DFT results

With PET-MAD-S 1.6 (machine-learned potential), we obtain for SnCuAuPd₂ (P3m1, No. 156) a C44 of 2.15 GPa and a Poisson's ratio (Voigt–Reuss–Hill average) of 0.452.